{"formula": "I4/mmm SrO2(001) on Ia-3 In2O3(100)", "xc": "r2SCAN+rVV10 with HSE06 band edges", "valence band offset (SrO2 relative to In2O3) [eV]": 0.36, "conduction band offset (SrO2 relative to In2O3) [eV]": 2.46}
{"formula": "trigonal Er2O2Se(0001)/scheelite CaWO4(112)", "xc": "r2SCAN+rVV10 with HSE06 band edges", "remark": "4f levels left out", "valence band offset (Er2O2Se relative to CaWO4) [eV]": 2.69, "conduction band offset (Er2O2Se relative to CaWO4) [eV]": 0.0823}
{"formula": "Pna21 CdP2(100) on P4/nmm SnO(001)", "xc": "r2SCAN+rVV10 with HSE06 band edges", "valence band offset (CdP2 relative to SnO) [eV]": -0.32, "conduction band offset (CdP2 relative to SnO) [eV]": 1.55}
{"formula": "orthorhombic Sr2PdO3(001)/cubic BaSnO3(110)", "xc": "r2SCAN+rVV10 with HSE06 band edges", "valence band offset (Sr2PdO3 relative to BaSnO3) [eV]": 1.90, "conduction band offset (Sr2PdO3 relative to BaSnO3) [eV]": 1.35}
{"formula": "rhombohedral InSe(0001)/trigonal SrGeTeO6(11-20), fit 2", "xc": "r2SCAN+rVV10 with HSE06 band edges", "valence band offset (InSe relative to SrGeTeO6) [eV]": 3.08, "conduction band offset (InSe relative to SrGeTeO6) [eV]": -1.04}
{"formula": "trigonal Cs2PtC2(10-10)/rhombohedral RbYS2(10-14)", "xc": "r2SCAN+rVV10 with HSE06 band edges", "valence band offset (Cs2PtC2 relative to RbYS2) [eV]": 2.64, "conduction band offset (Cs2PtC2 relative to RbYS2) [eV]": 0.94}
{"formula": "P-4m2 AlGaAs2(112) [zincblende (110)] on I-42d CdSnP2(110), fit 3", "xc": "r2SCAN+rVV10 with HSE06 band edges", "remark": "not checked against measurements", "valence band offset (AlGaAs2 relative to CdSnP2) [eV]": 0.05, "conduction band offset (AlGaAs2 relative to CdSnP2) [eV]": 0.60}
{"formula": "orthorhombic MoO3(100)/orthorhombic GeSe(001)", "xc": "r2SCAN+rVV10 with HSE06 band edges", "valence band offset (MoO3 relative to GeSe) [eV]": -2.67, "conduction band offset (MoO3 relative to GeSe) [eV]": -0.795}
{"formula": "trigonal MgCl2(0001)/rhombohedral KDyS2(10-14)", "xc": "r2SCAN+rVV10 with HSE06 band edges", "remark": "4f levels left out", "valence band offset (MgCl2 relative to KDyS2) [eV]": -3.79, "conduction band offset (MgCl2 relative to KDyS2) [eV]": 0.0552}
{"formula": "tetragonal HfO2(101)/orthorhombic Al2TiO5(010)", "xc": "r2SCAN+rVV10 with HSE06 band edges", "valence band offset (HfO2 relative to Al2TiO5) [eV]": 0.07, "conduction band offset (HfO2 relative to Al2TiO5) [eV]": 1.65}
{"formula": "F-43m BP(100) on F-43m GaN(100), fit 2", "xc": "r2SCAN+rVV10 with HSE06 band edges", "valence band offset (BP relative to GaN) [eV]": 2.00}
{"formula": "I41/a ZrGeO4(001) on Pmc21 AlInN2(010) [wurtzite (10-10)]", "xc": "r2SCAN+rVV10 with HSE06 band edges", "valence band offset (ZrGeO4 relative to AlInN2) [eV]": -2.35, "conduction band offset (ZrGeO4 relative to AlInN2) [eV]": 0.956}